{"compound": "tetragonal perovskite barium metatitanate", "system": "uniaxial strain ∥ [110]: -1.2%", "method": "PBEsol", "remark": "doubtful", "longest Ti–neighbour distance in the first coordination sphere [Å]": 2.219}
{"compound": "monoclinic Ti4SnS10", "space_group": "#12", "system": "+2.4% (001) biaxial strain", "method": "HSE06+D3", "longest Ti–neighbour distance in the first coordination sphere [Å]": 2.513, "lattice strain Δd/d_0 of the (001) planes [%]": -1.456}